First-principles data

* C2NS2Cl3 [P21]: r2SCAN+D4 volume of the conventional unit cell (16 atoms) 343.5 Å³
* cubic V3Tc4Mn [Im-3m]: r2SCAN+rVV10 cell volume 215.4 Å³, number of atoms in the cell 16
* Pd3PtAg2Ga2 [I4mm]: SevenNet-l3i5 (machine-learned potential) cell volume V 254.6 Å³, number of atoms in the cell 16
* orthorhombic NbW [Amm2]: DFT-r2SCAN unit cell volume (Z = 8) 268.1 Å³
* cubic PdNiSb [F-43m]: MACE-MPA-0 (machine-learned potential) cell volume 212.7 Å³, number of atoms in the cell 12, volume per atom 17.72 Å³
* B2 NbRu [Pm-3m]: DFT-PBE volume of the unit cell 31.99 Å³, number of atoms in the cell 2
* trigonal Rb2AgSbI6 [P-3]: r2SCAN+rVV10 conventional cell volume (10 atoms) 408.2 Å³
* Au2AgZn [Cmmm]: DFT-r2SCAN unit-cell volume 133.2 Å³, number of atoms in the cell 8, volume per atom 16.65 Å³
* orthorhombic NaS2TaO7 [Cmcm]: r2SCAN+D3(BJ) unit cell volume (Z = 4) 588.9 Å³, volume per atom 13.38 Å³
* hexagonal YNiSi [P-6m2]: DFT-PBEsol conventional cell volume 52.05 Å³, number of formula units Z 1
* rhombohedral alite (tricalcium silicate): DFT-PBEsol unit-cell volume (hexagonal axes) 1091 Å³, number of atoms in the cell 81
* hexagonal BaPtSb [P-6m2]: DFT-PBEsol cell volume V (Z = 1) 86.36 Å³, volume per atom 28.79 Å³
* LiO2 [R-3m]: DFT-r2SCAN volume of the conventional unit cell (hexagonal axes) 81.27 Å³, number of atoms in the cell 9
* NbTa3 [P4/mmm]: PET-MAD-S 1.6 (machine-learned potential) conventional cell volume 72.79 Å³, number of atoms in the cell 4, volume per atom 18.20 Å³
* tetragonal AgCuAl4 [P4/mmm]: r2SCAN+SOC unit cell volume (6 atoms) 102.4 Å³
* trigonal Au2BiScO4 [P-3m1]: DFT-PBEsol unit cell volume 125.1 Å³, number of formula units Z 1